DFT results

## Zr$_2$Ag (I4/mmm, no. 139)
PBEsol results
c-axis resistivity scaling figure of merit (ρ$_{0λ}$): 12.30 10⁻¹⁶ Ω m²

## OsO$_2$ (P4$_2$/mnm, no. 136)
PBEsol results
c-axis resistivity scaling figure of merit (ρ$_{0λ}$): 16.10 10⁻¹⁶ Ω m²